β-Ge3N4 by DFT (r2SCAN) → cell volume V (Z = 2) 173.1 Å³
rhombohedral SrPtO3 (#148) by DFT (r2SCAN) → unit cell volume (hexagonal axes, 30 atoms) 422.3 Å³
ZnAl2O4 spinel by rigid-ion Morse (force field) → volume of the unit cell (Z = 8) 522.1 Å³, volume per atom 9.323 Å³
orthorhombic K2CdSiS4 (#59) by hybrid DFT (HSE06) → unit cell volume (Z = 2) 489.6 Å³
rhombohedral GeTe (#166) by r2SCAN+rVV10 → cell volume V (hexagonal axes) 341.8 Å³, number of formula units Z 6, volume per atom 28.48 Å³
rhombohedral Cr2Ni2C (#166) by vdW-DF2 → cell volume (hexagonal axes) 166.2 Å³, number of formula units Z 3
hexagonal NiZn5 (#189) by DFT (r2SCAN) → conventional cell volume (6 atoms) 78.36 Å³, volume per atom 13.06 Å³
orthorhombic Ni3Cu3Sn2 (#25) by PET-OMat-S (machine-learned potential) → unit cell volume 108.7 Å³, number of atoms in the cell 8
orthorhombic Cd5Se3Te2 (#44) by SevenNet-0+D3(BJ) (machine-learned potential) → volume of the conventional unit cell 619.2 Å³, number of formula units Z 2
hexagonal ZrNbGaC (#186) by r2SCAN-L → unit cell volume (8 atoms) 124.9 Å³
tetragonal Ti4MoNi (#123) by SevenNet-0 (machine-learned potential) → cell volume (Z = 1) 92.36 Å³
monoclinic Zn(C2H7ON4)(PO4) (#14) by r2SCAN+rVV10 → unit cell volume 696.0 Å³, number of atoms in the cell 80
monoclinic PdCo3SiGe3 (#8) by hybrid DFT (HSE06) → volume of the conventional unit cell (16 atoms) 212.3 Å³
tetragonal CaFAt (#129) by rVV10 → volume of the conventional unit cell (Z = 2) 154.9 Å³, volume per atom 25.82 Å³
SrAl2ZrO6 (P4/mmm) by DFT (LDA) → unit cell volume 97.21 Å³, number of formula units Z 1
cubic Dy4Pd5Bi4 (#215) by DFT (r2SCAN) → unit cell volume 305.2 Å³, number of atoms in the cell 13